Calculated properties

Within a learned potential, on slabs that it relaxed and DFT didn't, τ-Hf2Co21B6 is found to have an area-weighted surface energy of the Wulff shape (MLIP-relaxed slabs, no DFT relaxation) of 2.99 J m⁻², a Wulff area fraction of the main facet family from slabs relaxed with a machine-learning potential but not with DFT of 27 %, an equilibrium morphology flatness from MLFF-optimised slabs without DFT re-optimisation of 1, an elongation of the equilibrium crystal shape from slabs relaxed with a machine-learned potential rather than DFT of 1 and a Wulff shape sphericity (MLIP-relaxed slabs, no DFT relaxation) of 0.98.
Within a learned potential, on slabs that it relaxed and DFT didn't, Pt4In (P4/m) is found to have an area-weighted surface energy of the Wulff shape (MLIP-relaxed slabs, no DFT relaxation) of 2.03 J m⁻², a Wulff area fraction of the main facet family from slabs relaxed with a machine-learning potential but not with DFT of 69 %, an equilibrium morphology flatness from MLFF-optimised slabs without DFT re-optimisation of 1, an elongation of the equilibrium crystal shape from slabs relaxed with a machine-learned potential rather than DFT of 1 and a Wulff shape sphericity (MLIP-relaxed slabs, no DFT relaxation) of 0.93.